Simulation summary

Crystal  Symmetry  Theory  Result
Ti4Ni4Si7  I4/mmm  r²SCAN  cell volume (Z = 4) 767.4 Å³; volume per atom 12.79 Å³
Mg  Fm-3m  PET-MAD-S 1.6 (machine-learned potential)  cell volume 91.64 Å³; number of atoms in the cell 4